Calculated properties

TaSe₂ [C2/m]
functional: HSE06+D3(BJ)
conventional cell volume: 245.1 Å³
number of atoms in the cell: 12